DFT results

## Au2Sb3 in R-3m
r2SCAN+rVV10 results
volume: 23.9 Å^3/atom

## Bi6O8S in R-3, electrons
HSE06+SOC results
thermopower at 600 K for a doping level of 1e+18 cm⁻³: -602 uV/K
thermopower at 600 K for a doping level of 1e+19 cm⁻³: -405 uV/K
thermopower at 600 K for a doping level of 1e+20 cm⁻³: -214 uV/K
thermopower at 600 K for a doping level of 1e+21 cm⁻³: -62 uV/K

## Au2 Cu1 In2 Mg1 Y3 in Amm2
r2SCAN meta-GGA results
nearest-neighbour bond length d(Mg–Cu): 2.68 Å
nearest-neighbour bond length d(Cu–In): 2.70 Å
nearest-neighbour bond length d(Mg–Au): 2.90 Å
nearest-neighbour bond length d(Y–Au): 3.01 Å

## Fe1 Mg14 O16 Sr1 in Pmmm
HSE06 hybrid DFT results
maximum absolute site-projected moment within Fe spheres: 3.32 Bohr magnetons

## NiIn6 in P4/mmm
BEEF-vdW results
electronic DOS in a window of about ±0.2 eV centered on the Fermi energy: 0.545 states/eV per atom

## Ba1 Fe1 La1 O6 Ta1 in I-4, -0.8% uniaxial strain along [100]
PBEsol+DMFT results
largest lasting magnetic moment of any d shell in the paramagnetic regime: 3.810 Bohr magnetons
highest instantaneous on-site magnetic moment of the d electrons: 3.840 Bohr magnetons

## Cu2CdSnTe4 in I-42m, neutral Sn vacancy, Sn-rich
r2SCAN+rVV10 results
formation energy before relaxation: 2.75 eV

## C2 Ge2 Ti1 Zr3 in P3m1
r2SCAN meta-GGA results
enthalpy of formation: -0.90 eV/atom

## Sn5Se7 in C2/m
DFT-LDA results
enthalpy of formation: -0.33 eV/atom

## H3 O6 P2 Rb1 in P-1, at 300 K
r2SCAN meta-GGA results
median heat-carrier speed in the least thermally conductive direction: 1.1 km s⁻¹
median τ of heat-carrying phonons along the direction of lowest κ: 2.0 ps

## In1 S2 Ti1 in R-3m
r2SCAN meta-GGA results
ρλ along the worst axis: 43.1 ×10⁻¹⁶ Ω m²

## Ag1 Al4 Sr3 in Pmmn
r2SCAN meta-GGA results
hyperbolic window width: 0.18 eV
mean interband ε″ (800–2500 nm): 23

## Mn3 O12 Se4 in P-1
r2SCAN+U+rVV10 results
μ_0M: 0.57 T

## Cu1 F6 Mg1 Sr1 in C2/c
r2SCAN+U results
3d orbital population per Cu atom (occupied states): 9.1
occupied Cu 3d band centre relative to the VBM: -3.03 eV
2p orbital population per F atom (occupied states): 5.8
occupied F 2p band centre relative to the VBM: -2.97 eV

## N3 Sc2 Zr1 in Immm
r2SCAN+rVV10 results
ρ: 5.37 g/cm3
energy relative to the most stable decomposition products: -1 meV/atom
cohesive energy (E_coh): 7.02 eV/atom
density of states at the Fermi level: 0.19 per eV per atom

## Al1 Pt1 Rh1 Zn1 in P4mm
r2SCAN meta-GGA results
D(E_F): 0.28 per eV per atom